We ran PBE on Cd₄Hg₂SSe₅ (P1, No. 1) and found that its unit cell volume (Z = 1) is 353.0 Å³ and its volume per atom is 29.41 Å³.

When NiPtAs₄ (P2₁/c, No. 14) is calculated with PBEsol, the volume of the unit cell (12 atoms) is 200.4 Å³.

We ran PET-OMAD-S (machine-learned potential) on CdZn₃S₂Se₂ (P3m1, No. 156) and found that its conventional cell volume is 177.0 Å³ and its number of formula units Z is 1.

We ran r2SCAN+rVV10 on KTiNi₅Te₂ (P4/mmm, No. 123) and found that its unit cell volume (9 atoms) is 157.8 Å³.

We ran PET-OMAD-S (machine-learned potential) on B2 tin telluride and found that its cell volume V is 54.95 Å³ and its number of formula units Z is 1.

We ran r2SCAN+U on Sr₂AlMoO₆ (I4/mmm, No. 139) and found that its unit-cell volume (Z = 2) is 232.8 Å³.

We ran PET-OMat (a learned potential that was trained on PBE), at its own relaxed structure and not DFT's on YAu₂ (I4/mmm, No. 139) and found that its volume of the conventional unit cell is 127.3 Å³ and its number of formula units Z is 2.

When aluminum nitride is calculated with r2SCAN, the cell volume V is 41.52 Å³ and the number of formula units Z is 2.